Computed values

monoclinic RuBr4 (ruthenium(IV) bromide) (P2/m) by r2SCAN+rVV10 → conduction-band effective mass 6.80 m_e
C13H13FN2OS (P-1) by r2SCAN+rVV10 → conduction-band effective mass 21.00 m_e
orthorhombic Fr3O4Tc (Pmn21) by r2SCAN+rVV10 → conduction-band effective mass 0.48 m_e
tetragonal AlMg30O32Ti (P4/mmm) by r2SCAN+U → conduction-band effective mass 0.37 m_e
monoclinic C7H5IO2 (P21), under an applied pressure of 4.5 GPa by LDA → conduction-band effective mass 1.75 m_e
orthorhombic Ag2Rb2Se4Ti (C222) by HSE06 → conduction-band effective mass 0.82 m_e
monoclinic MnO7Sc3 (P21) by r2SCAN+U → conduction-band effective mass 22.00 m_e
C24H20N2O12 (P-1) by r2SCAN+rVV10 → conduction-band effective mass 3.00 m_e
double perovskite AgCs2F6In by r²SCAN → conduction-band effective mass 0.46 m_e
tetragonal AgBiF4 (I41/amd) by r²SCAN → conduction-band effective mass 1.30 m_e
triclinic AuI6Pu (P-1) by r2SCAN+rVV10 → conduction-band effective mass 0.70 m_e
rhombohedral Lu2S3 (lutetium sesquisulfide) (R-3m), (0001)-plane biaxial strain: -1% by MS1 → conduction-band effective mass 0.59 m_e
orthorhombic C2H4S2 (Pna21) by HSE06+D3(BJ) → conduction-band effective mass 2.28 m_e
triclinic BaSSeSr2Te (P1), periodic 1/1 multilayer by r²SCAN (remark: doubtful) → conduction-band effective mass 0.41 m_e
tetragonal AsNa2O4Tl (I-42m), at the lattice parameters of Na2TlPO4 by LAK → conduction-band effective mass 0.71 m_e
monoclinic Al3AsGa2Sb4 (Cm) by mBJ (remark: doubtful) → conduction-band effective mass 0.19 m_e
monoclinic C10H6F4O4 (P21/c) by r2SCAN+rVV10 → conduction-band effective mass 8.10 m_e
tetragonal ZnCN2 (zinc carbodiimide) (I-42d) by r²SCAN → conduction-band effective mass 0.78 m_e
rhombohedral CoMgMn3O8 (R-3m) by r2SCAN+U → conduction-band effective mass 1.60 m_e
orthorhombic BiMgO5Ta (Pbca) by r²SCAN → conduction-band effective mass 1.00 m_e
monoclinic Ga3NO3 (Pm) by r²SCAN → conduction-band effective mass 0.27 m_e
cubic NbPo4Rb3 (I-43m) by r2SCAN+rVV10 → conduction-band effective mass 0.92 m_e
Sc2SnSe4 (C2/m) by r2SCAN+rVV10 → conduction-band effective mass 0.42 m_e
orthorhombic AgGeS3Sc (Pnma) by r²SCAN → conduction-band effective mass 0.52 m_e